Computed values

* GeNbNi in I4/mmm: r2SCAN E_above_hull 41 meV/atom, cohesive energy (E_coh) 5.48 eV per atom, DOS at the Fermi level 0.32 per eV per atom, bare linear specific-heat coefficient γ_b 2.28 mJ/(mol K²), ρ 8.70 g/cm^3